Calculated properties

formula; symmetry; theory; result
Ca4Pt; Pm-3m; PET-OMat-S (machine-learned potential); "unit cell volume (5 atoms) 182.0 Å³; volume per atom 36.39 Å³"
CdIn2SiAs3P; #8; r²SCAN+rVV10; volume of the unit cell (Z = 2) 402.5 Å³
InGaSbAs; #9; r2SCAN; unit cell volume (16 atoms) 456.0 Å³
Ti2Rh2AsP; #115; TPSS; "volume of the unit cell 97.54 Å³; number of formula units Z 1; volume per atom 16.26 Å³"
Ca3Mg3W2O12 (calcium magnesium tungsten oxide); #146; r2SCAN; "conventional cell volume (hexagonal axes, 60 atoms) 689.4 Å³; volume per atom 11.49 Å³"
CsAuTe (cesium gold telluride); #63; HSEsol; unit cell volume (12 atoms) 500.8 Å³
Ta-Nb-Ga compound TaNbGa; #107; OFR2; "volume of the conventional unit cell (6 atoms) 100.6 Å³; volume per atom 16.77 Å³"
Hg5SeTe4; #82; r2SCAN; unit cell volume (20 atoms) 684.5 Å³